Computed values

HSE06 predicts that Na3Li2SbO5 in Cm, monoclinic has a unit cell volume of 266.0 Å³ and a number of atoms in the cell of 22.
r2SCAN gives Dy2Ir2Sn in C2/c, monoclinic a unit cell volume (20 atoms) of 426.8 Å³.
BLYP predicts that rhombohedral vanadium trioxide has a unit cell volume (hexagonal axes) of 307.2 Å³ and a number of atoms in the cell of 30.
PET-MAD-S 1.6 (machine-learned potential) predicts that NbTi3Si4 in Pm has a unit cell volume (Z = 1) of 119.1 Å³.
r²SCAN+rVV10 predicts that Ga2BiAs in I-42d has a unit cell volume (16 atoms) of 425.8 Å³.
r²SCANh predicts that kesterite Ag2ZnGeS4 has a unit cell volume of 343.4 Å³, a number of formula units Z of 2 and a volume per atom of 21.46 Å³.
optB88-vdW predicts that Ge5S2SeTe2 in I4mm, tetragonal has a unit cell volume of 509.8 Å³ and a number of atoms in the cell of 20.
PET-OMat-S (machine-learned potential) predicts that Ti4NiAu in P4/mmm has a unit cell volume (Z = 1) of 95.52 Å³.
r²SCAN+rVV10 gives AuTaSbS5 in C2/m, monoclinic a unit cell volume of 2980 Å³ and a number of atoms in the cell of 128.
r²SCAN+rVV10 predicts that Ba6Ca3SiSb2N2 in P-3m1 has a unit cell volume of 426.4 Å³ and a number of formula units Z of 1.
MACE-MPA-0 (machine-learned potential) gives Mn2Co4GaGe in R-3m, rhombohedral a unit cell volume (hexagonal axes, Z = 3) of 283.6 Å³.
r²SCAN+rVV10 gives Tl3SrGa3I8 in R-3m a unit cell volume (hexagonal axes) of 1818 Å³, a number of formula units Z of 3 and a volume per atom of 40.41 Å³.
HSE06 predicts that ordered Rb0.5K2.5P in P3m1, trigonal has a unit cell volume of 289.1 Å³ and a number of atoms in the cell of 8.
r²SCAN+rVV10 gives Zn9Be2Mn2As2Te10 in P-4m2, tetragonal a unit cell volume of 637.0 Å³ and a number of formula units Z of 1.
r²SCAN+rVV10 gives Rb2HgSeBr6 in I4/mmm a unit cell volume of 700.0 Å³ and a number of formula units Z of 2.
PBE gives LuZrAu4 in C2/m, monoclinic a unit cell volume (12 atoms) of 235.8 Å³ and a volume per atom of 19.65 Å³.
r²SCAN+rVV10 gives ZnAl2SnO6 in P1, triclinic a unit cell volume of 616.8 Å³ and a number of atoms in the cell of 60.
PBE0 predicts that L21 Pd2ZrAl has a unit cell volume (Z = 4) of 264.5 Å³.
r²SCAN+U+rVV10 gives MoO(OH)2·H2O in Pc, monoclinic a unit cell volume of 143.3 Å³, a number of formula units Z of 2 and a volume per atom of 7.960 Å³.
HSE06 predicts that La2CoCrO6 in P21/c, monoclinic has a unit cell volume of 226.0 Å³ and a number of atoms in the cell of 20.
PBEsol predicts that NbRu2Al in Fm-3m has a unit cell volume (Z = 4) of 229.6 Å³ and a volume per atom of 14.35 Å³.
PET-OMat-S (machine-learned potential) predicts that alpha-elemental tin has a unit cell volume of 294.6 Å³ and a number of atoms in the cell of 8.
HSE06 gives LiCuSc2Se4 in I-42m, tetragonal a unit cell volume of 406.8 Å³ and a number of formula units Z of 2.
vdW-DF predicts that Li2HfI6 in R-3, rhombohedral has a unit cell volume (hexagonal axes, Z = 3) of 1021 Å³ and a volume per atom of 37.82 Å³.